Calculated properties

When the manganese gallium selenide MnGaSe3 (No. 12) is calculated with r2SCAN+rVV10, the monolayer thickness t (top to bottom atomic plane) is 8.50 Å, the interlayer d-spacing of the bulk is 10.01 Å and the shortest distance between atoms in adjacent layers is 3.67 Å.
We ran r2SCAN+rVV10 on the cobalt platinum selenide CoPtSe4 (No. 12) and found that its monolayer thickness t (top to bottom atomic plane) is 2.77 Å, its interlayer d-spacing of the bulk is 5.03 Å and its shortest distance between atoms in adjacent layers is 3.20 Å.
We ran r2SCAN+rVV10 on CuVP2S6 (No. 1) and found that its monolayer thickness t (top to bottom atomic plane) is 3.30 Å, its interlayer d-spacing of the bulk is 6.44 Å and its shortest distance between atoms in adjacent layers is 3.42 Å.